{"formula": "orthorhombic PdSe2", "sg": "Pbca", "xc": "PBE", "formation enthalpy [eV per atom]": -0.29}